Calculated properties

crystal & space group & theory & energy above competing phases [meV/atom] \\
\hline
BPdSc & No. 47 & r²SCAN & 90 \\